Computed values

cubic rubidium cadmium tribromide (#221); LDA; cell volume V (Z = 1): 157.6 Å³
orthorhombic intermetallic Ag₅GaAl₂ (#55); r2SCAN; volume of the conventional unit cell (Z = 2): 264.5 Å³
triclinic gallium chloride (#2); rev-vdW-DF2; unit-cell volume (Z = 2): 228.0 Å³
triclinic KAlSn₂F₈ (potassium aluminum tin fluoride) (#2); r2SCAN; cell volume (12 atoms): 196.8 Å³
hexagonal WSTe (#186); PBE+D3(BJ); volume of the conventional unit cell: 121.8 Å³; number of atoms in the cell: 6
orthorhombic intermetallic NiAl₅ (#65); PBE; conventional cell volume: 179.8 Å³; number of atoms in the cell: 12
BaAl2SnO6 (P4/mmm); MACE-MPA-0 (machine-learned potential); unit-cell volume (10 atoms): 113.4 Å³
orthorhombic Sr₂Ti₂AsF₅ (#42); r2SCAN+U; volume of the conventional unit cell: 695.2 Å³; number of atoms in the cell: 40
orthorhombic intermetallic Pd₅AuSn₂ (#38); SevenNet-0 (machine-learned potential); unit-cell volume (Z = 2): 272.3 Å³; volume per atom: 17.02 Å³
cubic Mg₆VO₈ (magnesium vanadium oxide) (#225); r2SCAN+U; conventional cell volume (Z = 4): 592.8 Å³; volume per atom: 9.880 Å³
hexagonal pentatitanium trisilicide; r2SCAN; cell volume V (Z = 2): 245.3 Å³
trigonal Zn₂ScAs₂ (zinc scandium arsenide) (#164); PBEsol; unit cell volume (Z = 1): 92.41 Å³
rhombohedral NaNbN₂ (sodium niobium nitride) (#166); SCAN; conventional cell volume (hexagonal axes, 12 atoms): 142.1 Å³
Mn3Fe5 (Pmm2); r2SCAN; conventional cell volume: 101.4 Å³; number of formula units Z: 1
orthorhombic intermetallic Mg₂AgGa₃ (#25); r2SCAN; unit cell volume (Z = 1): 108.5 Å³
Ga8Sn3Te17 (Pm); r2SCAN+rVV10; cell volume (Z = 1): 900.8 Å³
orthorhombic intermetallic Ir₂Pd₃ (#71); PBEsol; unit-cell volume (10 atoms): 142.8 Å³; volume per atom: 14.28 Å³
tetragonal CaNi₂Ge₂ (calcium nickel germanide) (#139); PBEsol; cell volume V: 160.7 Å³; number of atoms in the cell: 10
monoclinic BaBiSe₃ (barium bismuth selenide) (#12); PBEsol; conventional cell volume: 660.7 Å³; number of atoms in the cell: 20
Au4TeSe (P4mm); r2SCAN+D3(BJ); cell volume V: 152.5 Å³; number of atoms in the cell: 6; volume per atom: 25.41 Å³
cubic intermetallic HfFeZn₄ (#216); HISS; unit-cell volume (Z = 4): 343.0 Å³
orthorhombic LaCuO₃ (lanthanum copper oxide) (#40); r2SCAN; unit cell volume: 278.1 Å³; number of atoms in the cell: 20; volume per atom: 13.91 Å³
orthorhombic Ga₂Al₃PAs₄ (#44); r2SCAN; volume of the conventional unit cell: 446.3 Å³; number of atoms in the cell: 20
cubic Cs₂MgPbCl₆ (cesium magnesium lead chloride) (#225); HSE06; volume of the unit cell: 1246 Å³; number of formula units Z: 4
cubic intermetallic NdCu₄Au (#216); r2SCAN; cell volume V (Z = 4): 368.4 Å³
monoclinic NiFeP₂S₂ (#4); PBE; cell volume V: 162.6 Å³; number of formula units Z: 2
orthorhombic intermetallic KSrCd₄ (#44); r2SCAN; cell volume (12 atoms): 358.1 Å³
MnCo2Ga4 (P4/mmm); PET-OMat-S (machine-learned potential); unit cell volume: 95.47 Å³; number of formula units Z: 1
orthorhombic Hf₃TaCN₃ (#47); PBEsol; volume of the conventional unit cell: 90.76 Å³; number of formula units Z: 1; volume per atom: 11.35 Å³
cubic gadolinium hexaboride (#221); HSE06; cell volume (Z = 1): 68.56 Å³
rhombohedral LiGeN (#166); r2SCAN+rVV10; cell volume (hexagonal axes, Z = 6): 226.4 Å³
trigonal intermetallic Pt₂In₃ (#164); PBEsol; volume of the conventional unit cell: 98.78 Å³; number of formula units Z: 1; volume per atom: 19.76 Å³